Formula; Space group; Method; Result
Rh1 Ru1; P4/mmm; r2SCAN; unit cell volume (Z = 1) 27.20 Å³
Sc2In2GaN5; C2/m; PBEsol; "cell volume V 228.1 Å³; number of formula units Z 2"
Cs2NaInF6; Fm-3m; PBE; unit cell volume (Z = 4) 745.5 Å³
Hf1 Mn1 O6 Pb2; R3; r2SCAN; "unit cell volume (hexagonal axes) 375.0 Å³; number of formula units Z 3"
wurtzite GaP; P63mc; r2SCAN; unit cell volume (4 atoms) 81.01 Å³
Cr2 Eu1 F12; P-1; r2SCAN+U+rVV10; unit cell volume (30 atoms) 356.7 Å³
Ge2 Ni2 Sr1; I4/mmm; PBEsol; "unit cell volume 172.9 Å³; number of formula units Z 2; volume per atom 17.29 Å³"
Al4 Hg1 In3 Zn4; I4mm; r2SCAN; "unit cell volume 452.3 Å³; number of formula units Z 2; volume per atom 18.84 Å³"
Al2 Cs1 K1 Si2; P4mm; PBEsol; "unit-cell volume 162.3 Å³; number of formula units Z 1; volume per atom 27.05 Å³"
Au2 I2 P1 Te3; Pm; PET-OMAD-S (machine-learned potential); "unit cell volume 224.4 Å³; number of formula units Z 1"
Rh1 Sr2; Fm-3m; optPBE-vdW; "volume of the unit cell 396.1 Å³; number of formula units Z 4"
Fe1 Pt1 Sn2 Ta2; R3m; r2SCAN; "volume of the conventional unit cell (hexagonal axes) 338.2 Å³; number of formula units Z 3; volume per atom 18.79 Å³"
Sr2Au6Ga3; R-3c; r2SCAN; "unit cell volume (hexagonal axes) 1366 Å³; number of atoms in the cell 66; volume per atom 20.69 Å³"
PtAu2MoO6; P21/m; r2SCAN; conventional cell volume (20 atoms) 325.0 Å³
Pb4 S3 Se3 Sn2; C2/m; MACE-MPA-0 (machine-learned potential); "unit cell volume 671.2 Å³; number of formula units Z 2"
Mg2Cd4Se5Te; P3m1; PBEsol; unit cell volume (12 atoms) 341.8 Å³
In2 N1 Ti2; R-3m; PET-MAD-S 1.6 (machine-learned potential); "volume of the unit cell (hexagonal axes, Z = 3) 246.6 Å³; volume per atom 16.44 Å³"
B1 Mn3; I4/mcm; r2SCAN; "cell volume V (32 atoms) 344.3 Å³; volume per atom 10.76 Å³"
Co2 Ta3 V1; Fmm2; HSE06; "unit cell volume 349.1 Å³; number of formula units Z 4; volume per atom 14.55 Å³"
Al4 Cu2 Fe1; R3m; PBEsol; "volume of the conventional unit cell (hexagonal axes) 571.2 Å³; number of atoms in the cell 42"
CdGa2SiO6; R3; MACE-MPA-0 (machine-learned potential); cell volume (hexagonal axes, 30 atoms) 308.8 Å³
Au1 Se2 Y1; Pc; r2SCAN; "unit cell volume 189.0 Å³; number of formula units Z 2; volume per atom 23.62 Å³"
Ba1 Cu4 Ga4; I4/m; r2SCAN; "unit-cell volume (Z = 2) 326.0 Å³; volume per atom 18.11 Å³"
Al3 In1 N4; I4/mmm; MACE-MPA-0 (machine-learned potential); "volume of the conventional unit cell 155.9 Å³; number of formula units Z 2"